Simulation summary

| compound | space group | theory | cell volume V [Å³] | number of atoms in the cell | volume per atom [Å³] |
|---|---|---|---|---|---|
| AgCuGa2Te3S | Cm | DFT-r2SCAN | 423.1 | 16 | 26.44 |